Ag2In2Se5TeZr2 in Pm; HSE12 (remark: doubtful: it includes the strain energy of another functional's geometry); energy of mixing ΔE_mix (reference states: AgInZrTe3 and AgInZrSe3, both in space group P21/m) 21.14 meV per atom